Simulation summary

| Compound | Space group | Case | Functional | Dopant acceptor ionization energy EA − EV [eV] | Depth ΔE of the deepest defect level from the closer of Ec and Ev [eV] |
|---|---|---|---|---|---|
| Cs2Cd3TeS3 | Pna2_1 | Na-for-Cd substitution | r2SCAN+rVV10, against HSE06's band edges | 0.82 | 0.82 |